First-principles data

r2SCAN predicts that orthorhombic CaMgRhIn3 (Pmma) has a R at λ = 450 nm of 59 %, a R at λ = 550 nm of 61 %, a R at λ = 633 nm of 60 % and a R at λ = 650 nm of 60 %.
r2SCAN gives tetragonal TiMnRu2 (P4/mmm) a R at λ = 450 nm of 64 %, a R at λ = 550 nm of 59 %, a R at λ = 633 nm of 56 % and a R at λ = 650 nm of 55 %.
r2SCAN predicts that orthorhombic Y5RhIn2 (Pbam) has a R at λ = 450 nm of 41 %, a R at λ = 550 nm of 50 %, a R at λ = 633 nm of 55 % and a R at λ = 650 nm of 55 %.
r2SCAN predicts that tetragonal Ca2PtCu3Ge4 (P-4m2) has a R at λ = 450 nm of 34 %, a R at λ = 550 nm of 63 %, a R at λ = 633 nm of 71 % and a R at λ = 650 nm of 72 %.
r2SCAN gives YRhPd2B (P4/mmm) a R at λ = 450 nm of 51 %, a R at λ = 550 nm of 54 %, a R at λ = 633 nm of 50 % and a R at λ = 650 nm of 50 %.
r2SCAN predicts that NbMoIrPt (Pmmm) has a R at λ = 450 nm of 61 %, a R at λ = 550 nm of 60 %, a R at λ = 633 nm of 60 % and a R at λ = 650 nm of 60 %.
r2SCAN gives tetragonal MgZr5Ru4 (P4/mmm) a R at λ = 450 nm of 47 %, a R at λ = 550 nm of 52 %, a R at λ = 633 nm of 56 % and a R at λ = 650 nm of 57 %.
r2SCAN predicts that Nb3NiSi3 (C2/m) has a R at λ = 450 nm of 47 %, a R at λ = 550 nm of 50 %, a R at λ = 633 nm of 52 % and a R at λ = 650 nm of 53 %.